Calculated properties

formula, symmetry, functional, result
C19H17NS, P-1, r²SCAN+rVV10, mean Bader charge (C) -0.04 e; mean Bader charge (H) 0.10 e; mean Bader charge (N) -1.25 e; mean Bader charge (S) 0.42 e
BaAu11In, C2/m, r²SCAN, mean Bader charge (Ba) 1.41 e; mean Bader charge (Au) -0.21 e; mean Bader charge (In) 0.90 e
rhombohedral YLa3K4Te8, R-3m, r²SCAN+rVV10, mean Bader charge (K) 0.80 e; mean Bader charge (La) 1.76 e; mean Bader charge (Y) 1.90 e; mean Bader charge (Te) -1.29 e
Sc4P2SeS, I-4m2, r²SCAN, mean Bader charge (Sc) 1.67 e; mean Bader charge (P) -1.88 e; mean Bader charge (Se) -1.44 e; mean Bader charge (S) -1.50 e
tetragonal HgAgLiI4, I-4, r²SCAN+rVV10, mean Bader charge (Li) 0.89 e; mean Bader charge (Ag) 0.33 e; mean Bader charge (Hg) 0.45 e; mean Bader charge (I) -0.42 e
AgZn2GaAl, P21/m, r²SCAN, mean Bader charge (Ag) -0.41 e; mean Bader charge (Zn) -0.06 e; mean Bader charge (Ga) -0.53 e; mean Bader charge (Al) 1.07 e
monoclinic BiPt2BaSb, P21/m, r²SCAN+rVV10, mean Bader charge (Ba) 1.31 e; mean Bader charge (Pt) -0.97 e; mean Bader charge (Bi) 0.32 e; mean Bader charge (Sb) 0.32 e
triclinic C18H24F12N8NiP2, P-1, r²SCAN+rVV10, mean Bader charge (Ni) 0.68 e; mean Bader charge (C) 0.52 e; mean Bader charge (P) 3.99 e; mean Bader charge (N) -1.34 e; mean Bader charge (H) 0.11 e; mean Bader charge (F) -0.83 e
tetragonal Cu2YGdO2Te2, P4mm, r²SCAN, mean Bader charge (Gd) 2.03 e; mean Bader charge (Y) 2.14 e; mean Bader charge (Cu) 0.24 e; mean Bader charge (O) -1.41 e; mean Bader charge (Te) -0.92 e
triclinic YPSe4, P-1, r²SCAN+rVV10, mean Bader charge (Y) 1.96 e; mean Bader charge (P) 0.51 e; mean Bader charge (Se) -0.62 e
monoclinic In2TlK3Cl6, C2/m, r²SCAN+rVV10, mean Bader charge (K) 0.85 e; mean Bader charge (Tl) 0.72 e; mean Bader charge (In) 0.78 e; mean Bader charge (Cl) -0.80 e
BaScMg2, P4/mmm, r²SCAN, mean Bader charge (Ba) 0.79 e; mean Bader charge (Sc) 0.72 e; mean Bader charge (Mg) -0.76 e
monoclinic AlPbCl5, C2/c, r²SCAN+rVV10, mean Bader charge (Pb) 1.38 e; mean Bader charge (Al) 2.46 e; mean Bader charge (Cl) -0.77 e
Ba2Ti3O8, C2/m, r²SCAN, mean Bader charge (Ba) 1.62 e; mean Bader charge (Ti) 2.32 e; mean Bader charge (O) -1.27 e
monoclinic YLuO3, C2, r²SCAN, mean Bader charge (Lu) 2.18 e; mean Bader charge (Y) 2.21 e; mean Bader charge (O) -1.46 e
Ba5PdAg, P21/m, r²SCAN, mean Bader charge (Ba) 0.70 e; mean Bader charge (Pd) -1.76 e; mean Bader charge (Ag) -1.74 e
tetragonal Al5Co2Y3, P4/mbm, r²SCAN, mean Bader charge (Y) 1.50 e; mean Bader charge (Co) -2.61 e; mean Bader charge (Al) 0.15 e
cubic FeMnZrHf, F-43m, r²SCAN, mean Bader charge (Hf) 0.99 e; mean Bader charge (Zr) 1.15 e; mean Bader charge (Mn) -0.90 e; mean Bader charge (Fe) -1.24 e
Pd3Bi2Sb2, C2/m, r²SCAN, mean Bader charge (Pd) -0.47 e; mean Bader charge (Bi) 0.47 e; mean Bader charge (Sb) 0.25 e
orthorhombic Ga2Au5Ba, Immm, r²SCAN, mean Bader charge (Ba) 1.39 e; mean Bader charge (Au) -0.51 e; mean Bader charge (Ga) 0.59 e
rhombohedral Ca2SrN, R-3m, r²SCAN+rVV10, mean Bader charge (Sr) -0.58 e; mean Bader charge (Ca) 1.33 e; mean Bader charge (N) -2.09 e
tetragonal Fe4TiSi2, P42/mnm, r²SCAN, mean Bader charge (Ti) 1.43 e; mean Bader charge (Fe) -0.06 e; mean Bader charge (Si) -0.60 e
Sc2ZrIr9, P4/mmm, r²SCAN, mean Bader charge (Sc) 1.64 e; mean Bader charge (Zr) 1.86 e; mean Bader charge (Ir) -0.57 e
monoclinic SnAg5Pd6, P2/m, r²SCAN, mean Bader charge (Pd) -0.22 e; mean Bader charge (Ag) 0.09 e; mean Bader charge (Sn) 0.83 e